Calculated properties

At the MACE-MPA-0 (machine-learned potential) level, W substituting for Sn in A15 Mo3Sn (Pm-3n) (1 in 8) shows an energy of substitution of 0.39 eV.

At the MS-B86bl level, Sr_Y in Y2ScAlN4 (C2/m) (sublattice concentration 1/8) (remark: doubtful: it includes the strain energy of another functional's geometry) shows an energy of substitution of 3.86 eV.

At the DFT (PBEsol) level, Mg_W in inverse trirutile WV2O6 (sublattice concentration 1/4) shows an energy of substitution of -1.82 eV.

At the hybrid DFT (HSE06) level, Al_Zn (site 2 of 2) in CdZn2S3 (P6_3mc) (sublattice concentration 1/16) (remark: doubtful: it includes the strain energy of another functional's geometry) shows an energy of substitution of 1.08 eV.

According to hybrid DFT (HSE06), Zn_Al in Nb3Al2C (P4_132) (sublattice concentration 1/8) (remark: doubtful: it includes the strain energy of another functional's geometry) has an energy of substitution of 0.39 eV.

At the HSE06+D3(BJ) level, Br_Cl (2-fold site) in H4CdCN2OCl2 (P-1) (sublattice concentration 1/8) shows an energy of substitution of 0.26 eV.

According to DFT (PBEsol), B substituting for Ga in zinc-blende GaP (F-43m) (1 in 27) has an energy of substitution of 1.16 eV.

At the DFT (r2SCAN) level, Bi_Cu in stannite-type Cu2HgSiTe4 (sublattice concentration 1/8) (remark: doubtful) shows an energy of substitution of 2.41 eV.

According to DFT (PBEsol), Cu substituting for B in cubic BAs (F-43m) (1 in 27) (remark: doubtful) has an energy of substitution of 2.01 eV.

At the DFT (LDA) level, Mn substituting for Sn in Ca6Sn2O (Fm-3m) (1 in 8) (remark: doubtful: it includes the strain energy of another functional's geometry) shows an energy of substitution of 4.58 eV.

At the DFT (PBEsol) level, Bi_C in CuBC4N4 (P-43m) (sublattice concentration 1/16) shows an energy of substitution of 3.90 eV.

At the DFT (PBEsol) level, Pb_Sb in Ni9Zn2Sb (P4/mmm) (sublattice concentration 1/4) shows an energy of substitution of 1.43 eV.

At the PET-OMat-S+D3(BJ) (machine-learned potential) level, Te_I (site 2 of 5) in CdI2 (P-3m1) (sublattice concentration 1/30) shows an energy of substitution of 1.97 eV.

According to r2SCAN+SOC, Lu_Ru in CsCl-type RuAl (sublattice concentration 1/16) has an energy of substitution of 1.00 eV.

According to PET-OMat-S (machine-learned potential), Ge_Co in hcp Co (sublattice concentration 1/36) has an energy of substitution of -0.33 eV.

At the hybrid DFT (HSE06) level, Re_Pd in B2 PdCu (sublattice concentration 1/16) (remark: doubtful: a missing or small moment may come from starting with too little spin, or none) shows an energy of substitution of 3.23 eV.

According to MACE-MPA-0 (machine-learned potential), Cu_Ni in ZrNiSi2 (Cmcm) (sublattice concentration 1/8) has an energy of substitution of 1.25 eV.

According to MACE-MPA-0+D3(BJ) (machine-learned potential), As_S (3-fold site) in LaCuS2 (P2_1/c) (sublattice concentration 1/16) has an energy of substitution of 1.68 eV.

At the DFT (PBEsol) level, Rh_Os in CsRb2OsO4 (I-4m2) (sublattice concentration 1/4) shows an energy of substitution of 1.49 eV.

At the r2SCAN+rVV10 level, Mo substituting for Cu in Cu2O (Pn-3m) (1 in 32) shows an energy of substitution of 1.83 eV.

According to GAM, Bi_Nb in A15 Nb3Au (sublattice concentration 1/24) has an energy of substitution of 0.92 eV.

According to TM, In_Sn (site 1 of 4) in Sn2SSe3 (P3m1) (sublattice concentration 1/12) (remark: doubtful: it includes the strain energy of another functional's geometry) has an energy of substitution of 0.68 eV.

According to SevenNet-0 (machine-learned potential), P_O (2-fold site) in NaInGe2O6 (C2/c) (sublattice concentration 1/24) has an energy of substitution of 4.33 eV.

At the rVV10 level, Pt_Nb in 1T-NbS2 (sublattice concentration 1/9) shows an energy of substitution of 2.72 eV.